Q: What does WC give for SnGeO4 (Pmmm)?
A: The cell volume V is 134.9 Å³, the number of formula units Z is 2 and the volume per atom is 11.24 Å³.

Task: estimate the DFT (r2SCAN) result for AuInSiTe₄ (I4̄).
Answer: cell volume (14 atoms) 447.4 Å³

Q: What does WC give for tantalum vanadium oxide (Ta₃VO₁₀) (Amm2)?
A: The conventional cell volume (Z = 2) is 453.9 Å³.

Q: What does SevenNet-l3i5 (machine-learned potential) give for barium hexafluoronickelate(IV) (R3̄m)?
A: The conventional cell volume (hexagonal axes) is 339.0 Å³, the number of atoms in the cell is 24 and the volume per atom is 14.13 Å³.